{"compound": "TaCu5Zn4", "space_group": "P4/mmm", "method": "r2SCAN", "imaginary dielectric function ε2 (interband only) at 3 eV": 13, "imaginary dielectric function ε2 (interband only) at 5 eV": 7.4}
{"compound": "rhombohedral Li₃Sr₂Bi(011̄5)", "space_group": "R3̄m", "method": "r2SCAN+rVV10", "work function [eV]": 2.74}
{"compound": "tetragonal BaMg₂AuIn", "space_group": "I4mm", "method": "r2SCAN", "imaginary dielectric function ε2 (interband only) at 0.5 eV": 56, "imaginary dielectric function ε2 (interband only) at 0.75 eV": 37, "imaginary dielectric function ε2 (interband only) at 1 eV": 28, "imaginary dielectric function ε2 (interband only) at 1.25 eV": 19, "imaginary dielectric function ε2 (interband only) at 1.5 eV": 16, "imaginary dielectric function ε2 (interband only) at 2 eV": 15}
{"compound": "Na3Ac2PuSe6", "space_group": "C2/m", "method": "r2SCAN+rVV10", "electron density-of-states effective mass [m_0]": 13, "effective density of states in the conduction band at 300 K [per cm³]": 1.2e+21, "energy offset of the next same-spin conduction band [eV]": 0.00, "separation between the spin-up and spin-down conduction band minima [eV]": 0.81, "DOS effective mass m*_DOS (holes) [m_0]": 11, "valence-band effective DOS at 300 K [per cm³]": 9.1e+20}
{"compound": "rhombohedral Bi₃AsTe₆", "space_group": "R3m", "method": "GFN1-xTB (tight binding)", "minimum optical phonon frequency ω_min at the Γ point (imaginary modes negative) [cm-1]": -39.31}
{"compound": "tetragonal K₃Ni₂F₇", "space_group": "I4/mmm", "method": "r2SCAN+U", "magnetic moment per atom [μB per atom]": 0.00}
{"compound": "monoclinic CaAgZnCl₅", "space_group": "C2/c", "method": "r2SCAN+rVV10", "minimum zinc–chlorine bond distance d_min [Å]": 2.24, "minimum silver–chlorine bond distance d_min [Å]": 2.56, "minimum calcium–chlorine bond distance d_min [Å]": 2.68}
{"compound": "U2Ir2Sn", "space_group": "P4/mbm", "system": "(100) surface, 7.6 Å film", "method": "PBEsol", "average nearest-neighbor distance ⟨dNN⟩ [Å]": 2.754, "separation of the film's two opposite outermost atomic planes [Å]": 5.922, "smallest interatomic separation [Å]": 2.693}
{"compound": "orthorhombic BaSc₂Te₄", "space_group": "Pnma", "system": "Teᵢ defect, under the most favorable growth conditions for the defect", "method": "r2SCAN+rVV10 with HSE06 band edges", "remark": "further charges may be stable", "defect formation energy of the 0 charge state for EF at the valence band edge [eV]": 1.81, "defect formation energy of the -2 charge state for EF at the valence band edge [eV]": 3.82}
{"compound": "triclinic C₁₇H₁₁NO", "space_group": "P1̄", "method": "HSE06", "calculated minimum direct band gap [eV]": 2.87, "calculated Eg^SOC [eV]": 2.87}
{"compound": "trigonal CaAl₂C₂", "space_group": "P3̄m1", "system": "free carriers (electrons)", "method": "HSE06 with spin–orbit coupling", "Seebeck coefficient (1e+18 cm⁻³ doping, 600 K) [μV/K]": -607, "Seebeck coefficient (1e+19 cm⁻³ doping, 600 K) [μV/K]": -410, "Seebeck coefficient (1e+20 cm⁻³ doping, 600 K) [μV/K]": -218, "Seebeck coefficient (1e+21 cm⁻³ doping, 600 K) [μV/K]": -67}
{"compound": "tetragonal Sc₉MgHf₂", "space_group": "P4/mmm", "method": "r2SCAN", "modulus of rigidity [GPa]": 31.3, "modulus of elasticity [GPa]": 80.0, "negative ratio of transverse to axial strain": 0.28, "crystal density [g/cm³]": 4.50, "modulus of hydrostatic compression [GPa]": 59.5, "Ranganathan–Ostoja-Starzewski anisotropy index": 1.4}
{"compound": "tetragonal SrCoRhAs₂", "space_group": "I4̄m2", "method": "r2SCAN", "Fermi-level density of states [per eV per atom]": 0.43}
{"compound": "tetragonal ScTi₃Pd₁₂", "space_group": "P4/mmm", "method": "r2SCAN", "modulus of rigidity [GPa]": 92.3, "modulus of elasticity [GPa]": 238, "negative ratio of transverse to axial strain": 0.29, "crystal density [g/cm³]": 10.2, "modulus of hydrostatic compression [GPa]": 188, "Ranganathan–Ostoja-Starzewski anisotropy index": 0.33}
{"compound": "rhombohedral KBa₃US₆", "space_group": "R3̄c", "method": "r2SCAN+rVV10", "minimum uranium–sulfur bond distance d_min [Å]": 2.63, "minimum potassium–sulfur bond distance d_min [Å]": 3.13, "minimum barium–sulfur bond distance d_min [Å]": 3.23}
{"compound": "tetragonal ordered CdSe₀.₈Te₀.₂", "space_group": "I4/mmm", "method": "TPSS", "volume per atom [A^3/atom]": 24.4}